* NiAs2O6 [P-31m], calculated at 300 K: r2SCAN+U 100 × F_cubic/F_harmonic at classical thermal displacements 10, percentage contribution of four-phonon processes to the scattering of heat-carrying phonons 4, percentage of κ_lat carried by phonon coherences 1
* ordered CuGaSe1.5S0.5 [C2], calculated at 600 K: r2SCAN 100 × F_cubic/F_harmonic at classical thermal displacements 30, percentage contribution of four-phonon processes to the scattering of heat-carrying phonons 22, percentage of κ_lat carried by phonon coherences 5
* LuBi2O4I [P4/mmm], at 300 K: r2SCAN 100 × F_cubic/F_harmonic at classical thermal displacements 15, percentage contribution of four-phonon processes to the scattering of heat-carrying phonons 10, percentage of κ_lat carried by phonon coherences 5
* BiAlTeO6 [P312], calculated at 600 K: r2SCAN 100 × F_cubic/F_harmonic at classical thermal displacements 18, percentage contribution of four-phonon processes to the scattering of heat-carrying phonons 11, percentage of κ_lat carried by phonon coherences 12
* TaS3 [C2/m], calculated at 300 K: r2SCAN+rVV10 100 × F_cubic/F_harmonic at classical thermal displacements 14, percentage contribution of four-phonon processes to the scattering of heat-carrying phonons 4, percentage of κ_lat carried by phonon coherences 2
* Föppl-structure Li2O2, calculated at 300 K: r2SCAN 100 × F_cubic/F_harmonic at classical thermal displacements 27, percentage contribution of four-phonon processes to the scattering of heat-carrying phonons 18, percentage of κ_lat carried by phonon coherences 8
* Ca5Al2Si2N8 [Pbcn], at 600 K: r2SCAN 100 × F_cubic/F_harmonic at classical thermal displacements 20, percentage contribution of four-phonon processes to the scattering of heat-carrying phonons 14, percentage of κ_lat carried by phonon coherences 35
* CdSiAsP [I212121], calculated at 600 K: r2SCAN 100 × F_cubic/F_harmonic at classical thermal displacements 24, percentage contribution of four-phonon processes to the scattering of heat-carrying phonons 19, percentage of κ_lat carried by phonon coherences 3
* double perovskite Ba2InSbO6, calculated at 600 K: r2SCAN 100 × F_cubic/F_harmonic at classical thermal displacements 22, percentage contribution of four-phonon processes to the scattering of heat-carrying phonons 26, percentage of κ_lat carried by phonon coherences 19
* Cu2HgSiSe2S2 [C2], calculated at 300 K: r2SCAN 100 × F_cubic/F_harmonic at classical thermal displacements 22, percentage contribution of four-phonon processes to the scattering of heat-carrying phonons 26, percentage of κ_lat carried by phonon coherences 7
* CrN2 [P-6m2], calculated at 300 K: r2SCAN 100 × F_cubic/F_harmonic at classical thermal displacements 10, percentage contribution of four-phonon processes to the scattering of heat-carrying phonons 1, percentage of κ_lat carried by phonon coherences 0.00